Calculated properties

1. AgRh$_2$Zr (space group P4/mmm, #123): HSE06 near-Fermi-level density of states (DOS, window half-width ≈ 0.2 eV) 0.508 states/eV per atom, mean Fermi speed 4.742 10⁵ m/s, polycrystalline shear modulus in the Voigt-Reuss-Hill approximation 86.75 GPa, isotropic Young's modulus in the Voigt–Reuss–Hill (VRH) scheme 225.8 GPa, elastic stiffness coefficient c$_{11}$ 274.2 GPa, elastic stiffness coefficient c$_{12}$ 122.3 GPa
2. PtTi$_4$Zn (space group Cmmm, #65): PBEsol near-Fermi-level density of states (DOS, window half-width ≈ 0.2 eV) 0.860 states/eV per atom, polycrystalline shear modulus in the Voigt-Reuss-Hill approximation 54.85 GPa, isotropic Young's modulus in the Voigt–Reuss–Hill (VRH) scheme 146.7 GPa, Poisson's ratio (Hill) 0.337, v$_L$ (polycrystal) 5.268 km/s, isotropic aggregate V$_S$ 2.612 km/s
3. AuCuPt$_4$ (space group P4/mmm, #123): rev-vdW-DF2 near-Fermi-level density of states (DOS, window half-width ≈ 0.2 eV) 1.241 states/eV per atom
4. Ru7Ga3 (space group C2/m), on the lattice of Fe7Ga3: r2SCAN near-Fermi-level density of states (DOS, window half-width ≈ 0.2 eV) 0.993 states/eV per atom
5. OPS (space group I4/mmm, #139): HLE17 near-Fermi-level density of states (DOS, window half-width ≈ 0.2 eV) 0.099 states/eV per atom
6. GaPdPt$_2$Sc$_4$ (space group R$\bar{3}$m, #166): LAK near-Fermi-level density of states (DOS, window half-width ≈ 0.2 eV) 0.510 states/eV per atom
7. GaTaY (space group P4/nmm, #129): r2SCAN near-Fermi-level density of states (DOS, window half-width ≈ 0.2 eV) 0.484 states/eV per atom, free-carrier plasma energy averaged over all directions 3.420 eV, ħω_p,ab 4.154 eV, ρ × λ (directional average) 24.21 10⁻¹⁶ Ω m², resistivity–mean free path product in the basal plane 16.54 10⁻¹⁶ Ω m², ρλ along the c-axis 337.0 10⁻¹⁶ Ω m²
8. Ge$_2$Li (space group R$\bar{3}$m, #166): PBEsol near-Fermi-level density of states (DOS, window half-width ≈ 0.2 eV) 0.340 states/eV per atom, mean Fermi speed 7.543 10⁵ m/s, polycrystalline shear modulus in the Voigt-Reuss-Hill approximation 26.28 GPa, isotropic Young's modulus in the Voigt–Reuss–Hill (VRH) scheme 62.78 GPa, elastic stiffness coefficient c$_{11}$ 92.21 GPa, elastic stiffness coefficient c$_{12}$ 30.57 GPa
9. Ag$_2$In (space group C2/m, #12), same cell size and shape as Mg$_2$In: PBEsol+D3(BJ) near-Fermi-level density of states (DOS, window half-width ≈ 0.2 eV) 0.338 states/eV per atom
10. AgNiZn$_4$, thin film exposing the (100) face, ~13 Å thick ({001} of the parent tetragonal lattice), outermost Zn replaced by Cd: optPBE-vdW near-Fermi-level density of states (DOS, window half-width ≈ 0.2 eV) 0.389 states/eV per atom
11. Cu$_3$Ni$_2$Pt(0001) surface (space group R$\bar{3}$m, #166), 6.3 Å thick film: PBEsol near-Fermi-level density of states (DOS, window half-width ≈ 0.2 eV) 0.984 states/eV per atom, largest local magnetic moment (spin contribution) 0.611 μ_B
12. CoMnRhTi (space group F$\bar{4}$3m, #216): AM05 near-Fermi-level density of states (DOS, window half-width ≈ 0.2 eV) 0.457 states/eV per atom, mean Fermi speed 2.932 10⁵ m/s, electron spin polarization in an energy window around E$_F$ 6.15 %, largest local magnetic moment (spin contribution) 3.451 μ_B
13. L12 Au$_3$Ni: PBEsol near-Fermi-level density of states (DOS, window half-width ≈ 0.2 eV) 0.698 states/eV per atom, free-carrier plasma energy averaged over all directions 5.940 eV, ρ × λ (directional average) 9.219 10⁻¹⁶ Ω m², relative energy vs. the P4/mmm polymorph 46.92 meV/atom
14. NiRu$_2$Sc$_3$ (space group P4/mmm, #123): r2SCAN+rVV10 near-Fermi-level density of states (DOS, window half-width ≈ 0.2 eV) 0.372 states/eV per atom
15. GeOSc (space group P4/nmm, #129): HSE06 (remark: doubtful) near-Fermi-level density of states (DOS, window half-width ≈ 0.2 eV) 0.367 states/eV per atom
16. Au$_4$InSn (space group Cmmm, #65): r2SCAN near-Fermi-level density of states (DOS, window half-width ≈ 0.2 eV) 0.321 states/eV per atom, free-carrier plasma energy averaged over all directions 7.667 eV, ρ × λ (directional average) 10.19 10⁻¹⁶ Ω m²